Simulation summary

Task: estimate the HSE06 with spin–orbit coupling result for conduction electrons in C2H4N8O2Rb2 (P2_1/c) (remark: The electrons are so heavy that they may hop rather than move in bands, which the calculation assumes).
Answer: thermopower at 300 K for a doping level of 1e+18 cm⁻³ -687 μV K⁻¹, thermopower at 300 K for a doping level of 1e+19 cm⁻³ -489 μV K⁻¹, thermopower at 300 K for a doping level of 1e+20 cm⁻³ -293 μV K⁻¹ and thermopower at 300 K for a doping level of 1e+21 cm⁻³ -107 μV K⁻¹

Q: What does HSE06 with spin–orbit coupling give for electrons in La2TeO6 (P212121)?
A: The thermopower at 300 K for a doping level of 1e+18 cm⁻³ is -435 μV K⁻¹, the thermopower at 300 K for a doping level of 1e+19 cm⁻³ is -242 μV K⁻¹, the thermopower at 300 K for a doping level of 1e+20 cm⁻³ is -85 μV K⁻¹ and the thermopower at 300 K for a doping level of 1e+21 cm⁻³ is -11 μV K⁻¹.

Q: What does HSE06 with spin–orbit coupling give for conduction electrons in CoHfP (Pnma)?
A: The thermopower at 300 K for a doping level of 1e+18 cm⁻³ is -28 μV K⁻¹, the thermopower at 300 K for a doping level of 1e+19 cm⁻³ is -29 μV K⁻¹, the thermopower at 300 K for a doping level of 1e+20 cm⁻³ is -37 μV K⁻¹ and the thermopower at 300 K for a doping level of 1e+21 cm⁻³ is -23 μV K⁻¹.

Q: What does HSE06 with spin–orbit coupling give for conduction electrons in PbAs2O6 (P-31m)?
A: The thermopower at 300 K for a doping level of 1e+18 cm⁻³ is -366 μV K⁻¹, the thermopower at 300 K for a doping level of 1e+19 cm⁻³ is -179 μV K⁻¹ and the thermopower at 300 K for a doping level of 1e+20 cm⁻³ is -53 μV K⁻¹.

Task: estimate the r2SCAN with spin–orbit coupling result for holes in Cu2CdGeTe3Se (Cm) (remark: The undoped crystal's own electrons and holes change the coefficient by 10 μV/K or more up to 10¹⁹ per cm³ at 300 K, up to 10²⁰ at 600 K and up to 10²⁰ at 900 K, and the second set's often at heavier doping and lower temperature too. Those values, of which some even have their sign reversed, hang on the gap, and on giving electrons and holes the same relaxation time. r2SCAN usually makes a gap too narrow. HSE06 gives these bands a gap of 0.52 eV).
Answer: thermopower at 300 K for a doping level of 1e+18 cm⁻³ -2 μV K⁻¹, thermopower at 300 K for a doping level of 1e+19 cm⁻³ 163 μV K⁻¹, thermopower at 300 K for a doping level of 1e+20 cm⁻³ 96 μV K⁻¹ and thermopower at 300 K for a doping level of 1e+21 cm⁻³ 39 μV K⁻¹

Q: What does r2SCAN with spin–orbit coupling give for p-type transport in GeP3 (R-3m) (remark: The undoped crystal's own electrons and holes change the coefficient by 10 μV/K or more up to 10²¹ per cm³ at 300 K, up to 10²¹ at 600 K and up to 10²¹ at 900 K, and the second set's often at heavier doping and lower temperature too. Those values hang on the overlap, and on giving electrons and holes the same relaxation time. r2SCAN can close a real gap. HSE06 gives these bands no gap)?
A: The thermopower at 300 K for a doping level of 1e+18 cm⁻³ is 3 μV K⁻¹, the thermopower at 300 K for a doping level of 1e+19 cm⁻³ is 3 μV K⁻¹, the thermopower at 300 K for a doping level of 1e+20 cm⁻³ is 3 μV K⁻¹ and the thermopower at 300 K for a doping level of 1e+21 cm⁻³ is 2 μV K⁻¹.

Q: What does r2SCAN with spin–orbit coupling give for conduction electrons in TaSr2O3N (Cmcm)?
A: The thermopower at 300 K for a doping level of 1e+18 cm⁻³ is -482 μV K⁻¹, the thermopower at 300 K for a doping level of 1e+19 cm⁻³ is -284 μV K⁻¹ and the thermopower at 300 K for a doping level of 1e+20 cm⁻³ is -94 μV K⁻¹.

Task: estimate the r2SCAN with spin–orbit coupling result for conduction electrons in AgLa2P2O (C2/m) (remark: The undoped crystal's own electrons and holes change the coefficient by 10 μV/K or more up to 10¹⁹ per cm³ at 600 K and up to 10²⁰ at 900 K, and the second set's often at heavier doping and lower temperature too. Those values, of which some even have their sign reversed, hang on the gap, and on giving electrons and holes the same relaxation time. r2SCAN usually makes a gap too narrow. HSE06 gives these bands a gap of 0.57 eV).
Answer: thermopower at 300 K for a doping level of 1e+18 cm⁻³ -473 μV K⁻¹, thermopower at 300 K for a doping level of 1e+19 cm⁻³ -280 μV K⁻¹, thermopower at 300 K for a doping level of 1e+20 cm⁻³ -112 μV K⁻¹ and thermopower at 300 K for a doping level of 1e+21 cm⁻³ -26 μV K⁻¹

Q: What does r2SCAN with spin–orbit coupling give for holes in BaSrNb4O12 (P4/mmm)?
A: The thermopower at 300 K for a doping level of 1e+18 cm⁻³ is 763 μV K⁻¹, the thermopower at 300 K for a doping level of 1e+19 cm⁻³ is 565 μV K⁻¹, the thermopower at 300 K for a doping level of 1e+20 cm⁻³ is 367 μV K⁻¹ and the thermopower at 300 K for a doping level of 1e+21 cm⁻³ is 173 μV K⁻¹.

Q: What does HSE06 give for p-type transport in ErOF (R-3m)?
A: The thermopower at 300 K for a doping level of 1e+18 cm⁻³ is 722 μV K⁻¹, the thermopower at 300 K for a doping level of 1e+19 cm⁻³ is 524 μV K⁻¹, the thermopower at 300 K for a doping level of 1e+20 cm⁻³ is 325 μV K⁻¹ and the thermopower at 300 K for a doping level of 1e+21 cm⁻³ is 130 μV K⁻¹.